Simulation summary

With Boltzmann equation in r²SCAN+U, we obtain for AlCoSm$_2$O$_6$ (R-3, No. 148) (temperature: 300) an average lattice thermal conductivity at 300 K (r2SCAN+U) of 4.14 W m-1 K-1, a κ$_{lat}$ along the lowest-conductivity axis (T = 300 K, BTE, r²SCAN+U) of 3.78 W m-1 K-1, a κ$_L$,max/κ$_L$,min at 300 K from the r²SCAN+U phonon BTE of 1.29, a mean relative phonon linewidth at 300 K (r2SCAN+U) of 3.0 % and a relative contribution of phonon coherences to the lattice thermal conductivity at 300 K (BTE, r2SCAN+U) of 9 %.